[PBE] Sr2Co2O5 (space group #46): total spin moment = 1.02 μB/formula unit
[r2SCAN] Th3Pt4Cu4 (space group #71): total spin moment per formula unit = 0.00 μB
[PBEsol] Fe12GaGe3 (space group #44) (remark: another spin order may be lower): magnetic moment = 24.87 μB/formula unit
[r2SCAN] ScIrInAl4 (space group #123): magnetic moment = 0.00 μB/formula unit
[PBEsol] Ba2GdInTe5 (space group #36) (remark: in its own antiferromagnetic order): total spin moment = 0.00 μB/formula unit
[r2SCAN+D4] NbOI3 (space group C2): total magnetic moment per formula unit = 0.00 μB
[PBE] LiMn2FeF8 (space group Immm): magnetic moment per formula unit = 5.00 μB
[HSE12s] FeNi2ZnN (space group #123) (remark: doubtful; other calculations of this phase find no net moment): total spin moment = 2.21 μB/formula unit
[r2SCAN] cubic zirconium monophosphide: magnetic moment per formula unit = 0.00 μB
[r2SCAN] PbGe2O6 (space group P-31m): net moment per formula unit = 0.00 μB
[LDA] Co3Mn (space group #187): net magnetisation = 1.78 μB per formula unit
[r2SCAN+rVV10] CsBa2SnS4Cl (space group #140): M_tot per f.u. = 0.00 μ_B